Computed values

compound & symmetry & functional & result \\
\hline
N$_{2}$ScY & R$\bar{3}$m & DFT (LDA) & volume of the unit cell (hexagonal axes) 149.6 Å³; number of atoms in the cell 12 \\
CdInTi$_{10}$ & C2/m & DFT-r2SCAN & volume of the unit cell 425.8 Å³; number of atoms in the cell 24 \\
Zr3Al3C5 & P-6m2 & DFT-r2SCAN & volume of the unit cell 134.2 Å³; number of atoms in the cell 11 \\
Ag3CuCl4 & R-3m & PET-OMAD-S (machine-learned potential) & volume of the unit cell (hexagonal axes, 24 atoms) 453.8 Å³ \\
CoCu$_{2}$Ni & P4mm & DFT (LDA) & volume of the unit cell 41.88 Å³; number of formula units Z 1; volume per atom 10.47 Å³ \\
Sn2GeSi & Cm & DFT-r2SCAN & volume of the unit cell 666.5 Å³; number of atoms in the cell 24 \\
ilmenite-type NaNbO$_{3}$ & - & DFT-r2SCAN & volume of the unit cell (hexagonal axes) 384.0 Å³; number of atoms in the cell 30 \\
AlB2-type B$_{2}$Ti & - & optB86b-vdW & volume of the unit cell 25.50 Å³; number of formula units Z 1 \\
Mo$_{2}$N$_{7}$Ti$_{4}$ & P$\bar{3}$m1 & DFT-r2SCAN & volume of the unit cell (Z = 1) 133.0 Å³ \\
CsCl-type LaAg & Pm-3m & r2SCAN0 & volume of the unit cell (2 atoms) 56.32 Å³ \\
CuS$_{2}$Y & P2$_{1}$2$_{1}$2$_{1}$ & r2SCAN+rVV10 & volume of the unit cell 316.2 Å³; number of atoms in the cell 16 \\
CuRuTiW & P4mm & DFT-PBE & volume of the unit cell 58.46 Å³; number of formula units Z 1; volume per atom 14.62 Å³ \\
ZrSn2Se6 & C2/m & vdW-DF2 & volume of the unit cell 532.5 Å³; number of atoms in the cell 18 \\
Mo$_{3}$O$_{12}$V$_{2}$ & P2$_{1}$2$_{1}$2 & r2SCAN+U & volume of the unit cell (68 atoms) 1125 Å³ \\
PbSe$_{2}$Sn & P2$_{1}$/m & r2SCAN+rVV10 & volume of the unit cell (Z = 2) 220.8 Å³ \\
C$_{2}$CaO$_{6}$Sn & R$\bar{3}$ & DFT-HSE06 & volume of the unit cell (hexagonal axes, 30 atoms) 400.5 Å³ \\